Simulation summary

In4Rh2Hf5 (space group Pbam, orthorhombic) was studied in DFT (r2SCAN), where its plasma frequency equals 2.66 eV, its rms Fermi velocity equals 4.91 ×10⁵ m/s, its resistivity times mean free path equals 36.2 ×10⁻¹⁶ Ω m², its lowest plasma frequency equals 0.98 eV, its highest plasma frequency equals 4.24 eV and its resistivity times mean free path along best axis equals 14.9 ×10⁻¹⁶ Ω m².

CoZr2 (space group C2/m, monoclinic) was studied in DFT (r2SCAN), where its field gradient Vzz (Co) equals -4.73 ×10²¹ V/m², its field gradient's asymmetry (Co) equals 0.90, its quadrupole coupling size (Co) equals 48.0 MHz and its highest NQR line (Co) equals 9.39 MHz.

Within hybrid DFT (HSE06), a (001)-oriented HfSe2S surface (space group P21/m, monoclinic) (2 Se termination above Hf, from the bulk band edges) is found to have a surface ionization energy of 6.05 eV.

YRbGeSe3 (space group P21/m, monoclinic) was studied in r2SCAN+rVV10, where its energy above hull equals 27 meV/atom, its cohesive energy equals 4.32 eV/atom and its density equals 4.39 g/cm³.

ZnRb3Cl5 (space group I4/mcm, tetragonal) was studied in hybrid DFT (HSE06), where its computed least direct gap equals 5.81 eV and its computed band gap with spin-orbit coupling equals 5.75 eV.

AlMo2Si3 (space group P3112, trigonal) was studied in DFT (r2SCAN), where its volume equals 13.7 Å³ per atom.

Within DD-r2SCANH, copper-site iridium (IrCu) in 2H-CuScO2 (1 out of 8) (remark: doubtful) is found to have a computed widest gap near the Fermi level of 2.129 eV. Experiment gives undoped CuScO2 (phase not stated) an optical gap of 3.3 eV.

Ca4Sb3 (space group Pbam, orthorhombic) was studied in hybrid DFT (HSE06), where its computed band gap equals 0.63 eV.